According to HSE06+D3, WMo$_2$Se$_6$ (P$\bar{6}$m2) (-1.5% equibiaxial strain in (0001)) has a mean electron mass of 0.48 m_e.

At the r2SCAN+rVV10 level, Rb$_2$K$_3$TlBr$_6$ (C2/m) shows a mean electron mass of 0.79 m_e.

According to r2SCAN+D3(BJ)-ATM, SrAu$_2$O$_2$ (I4$_1$/amd) has a mean electron mass of 0.15 m_e.

At the r2SCAN+rVV10 level, Pb$_5$MnS$_6$ (C2/m) shows a mean electron mass of 0.25 m_e.

At the r2SCAN+rVV10 level, orthorhombic RbLi2Br3 (Immm) shows a mean electron mass of 0.37 m_e.

According to DFT-PBEsol, Al$_3$In$_2$P$_2$Sb$_3$ (Imm2) (remark: doubtful) has a mean electron mass of 0.09 m_e.

According to DFT-r2SCAN, PbZnCd$_2$Se$_2$Te$_2$ (Cm) has a mean electron mass of 0.23 m_e.

At the r2SCAN+U level, Ba$_2$MnB$_6$O$_{12}$ (R$\bar{3}$) shows a mean electron mass of 0.54 m_e.

According to r2SCAN+U, CrTaO$_4$ (Cmmm) has a mean electron mass of 0.78 m_e.

According to DFT-r2SCAN, γ-TeO$_2$ (ε_[001] = -2%, uniaxial) has a mean electron mass of 0.68 m_e.

At the DFT-r2SCAN level, FrVN$_2$ (Fd$\bar{3}$m) shows a mean electron mass of 0.38 m_e.

According to DFT-r2SCAN, AsNi$_2$GaO$_6$ (R3) has a mean electron mass of 0.35 m_e.